First-principles data

When Sn substituting for Mg in MgYCu (space group C2/m) (1 in 12) is calculated with HSE06 hybrid DFT, the substitution energy E_sub is -1.11 eV.
When Ca substituting for Cu (site 2 of 3) in Cu2C3S3 (space group P-1) (1 in 8) is calculated with DFT (PBEsol), the substitution energy E_sub is -3.21 eV.
We ran PET-OMat-S (machine-learned potential) on a substitutional Y impurity at the Nb site (Y_Nb) in ilmenite lithium niobate (1 in 8) and found that its substitution energy E_sub is 2.02 eV.
When a substitutional I impurity at the Te site (I_Te) (site 1 of 2) in Pt4SSe5Te2 (space group No. 156) (1 in 6) is calculated with r2SCAN+rVV10, the substitution energy E_sub is 0.55 eV.